Simulation summary

## NaTlCuCl6 in C2, monoclinic
r2SCAN+U+rVV10 results
volume: 24.2 Å³/atom

## LuZn3GaO6 in R3m
r²SCAN results
quadrupole coupling size (Ga): 26.4 MHz
highest NQR line (Ga): 13.2 MHz

## BaAu in Fm-3m, cubic
r²SCAN results
states at the Fermi level: 0.64 per eV per atom

## CsK2SbI6 in R3, rhombohedral
r2SCAN+rVV10 results
energy above hull: 77 meV/atom
cohesive energy: 2.55 eV/atom
density: 3.72 g/cm³
formation energy with spin-orbit coupling: -1.121 eV/atom

## lithium metagallate in P63/mmc, hexagonal
GGA-PBEsol results
density: 4.163 g/cm³
mean distance to the nearest neighbour: 1.826 Å
lattice constant a: 2.992 Å
lattice constant c: 11.18 Å
mean distance from the Li site to its 2 nearest neighbours: 1.764 Å
observed: LiGaO2 (orthorhombic, class 2mm, Pna21): density 4.19 g/cm³

## amorphous Hf36Ta29Al18Zr17 oxide
r2SCAN+rVV10 results
remark: a learned potential made the glass
density: 7.53 g/cm³

## Ta12P7 in P-6, hexagonal
r²SCAN results
states at the Fermi level: 0.31 per eV per atom

## La3CoPd in P21/c, monoclinic
r²SCAN results
resistivity times mean free path along worst axis: 40.4 ×10⁻¹⁶ Ω m²